MS-PBEl run on tantalum arsenide (TaAs) (space group Pnma, No. 62) finished: enthalpy of formation = -0.51 eV atom⁻¹
r2SCAN run on NbMgF6 (space group C2/m, No. 12) finished: enthalpy of formation = -3.48 eV atom⁻¹
LDA run on Rb2AuCuTe2 (space group C2/m) finished: enthalpy of formation = -0.47 eV atom⁻¹
r2SCAN run on Ga5Pd2Sc5 (space group Immm, No. 71) finished: enthalpy of formation = -0.75 eV atom⁻¹
MS-B86bl run on ReKCl6 (space group R-3, No. 148) (remark: doubtful: it includes the strain energy of another functional's geometry) finished: enthalpy of formation = -0.81 eV atom⁻¹
r2SCAN run on NbRhO4 (space group I41md, No. 109) finished: enthalpy of formation = -2.07 eV atom⁻¹
r2SCAN run on Ta2Co21B6 (space group Fm-3m) finished: enthalpy of formation = -0.20 eV atom⁻¹
vdW-DF-cx run on blue vitriol (CuSO4·5H2O) finished: enthalpy of formation = -1.05 eV atom⁻¹ [experiment: formation enthalpy = -2279.6 kJ/mol for CuSO4(H2O)5 (chalcanthite, 298.15 K)]
HSE06 run on Pb2BeZnSe4 (space group Pmmm) (remark: doubtful: it includes the strain energy of another functional's geometry) finished: enthalpy of formation = -0.25 eV atom⁻¹
HSE06 run on BeAsP (space group Pna21, No. 33) finished: enthalpy of formation = -0.30 eV atom⁻¹
PET-MAD-S 1.6 (machine-learned potential) run on PbCdLa (space group P63mc, No. 186) finished: enthalpy of formation = -0.57 eV atom⁻¹
HSE06 run on Sr2ThCu2S5 (space group C2/m) finished: enthalpy of formation = -1.72 eV atom⁻¹